Simulation summary

Compound, Space group, System, Method, Result
Ti4AuC2Bi, P-6m2, -, DFT (r2SCAN), states at Fermi level with spin-orbit coupling 0.51 per eV per atom
KSb2Se4(001) slab, P-1, "Sb termination above Se, from the bulk band edges", r2SCAN+rVV10, surface ionization energy 4.74 eV
Co5Pd4Ni, P3m1, "Pt replacing Co (site 3 of 5), 20% Pt", PBEsol+DMFT, largest lasting moment of a d shell in the paramagnet 1.778 μB; largest instantaneous moment of a d shell 1.953 μB
C4H5AgN4S2, P-1, holes, HSE06 + spin-orbit coupling, Seebeck coefficient at 900 K (doping 1e+18 per cm³) 733 μV/K; Seebeck coefficient at 900 K (doping 1e+19 per cm³) 534 μV/K; Seebeck coefficient at 900 K (doping 1e+20 per cm³) 335 μV/K; Seebeck coefficient at 900 K (doping 1e+21 per cm³) 127 μV/K